Calculated properties

At the PBEsol+DMFT at 600 K level, MnIn2GaO6 (P-6m2) (double counting: following, kelvin: 600) shows a proportion of states on the magnetic ions at that gap's poorer edge of 68 %. According to PBEsol+DMFT at 600 K, Li2Fe3SbO8 (P6_3mc, no. 186) has a proportion of states on the magnetic ions at that gap's poorer edge of 39 %.